Simulation summary

Formula	Space group	Functional	Calculated band gap [eV]
Li3In17N18	Cm, #8	r2SCANh	0.79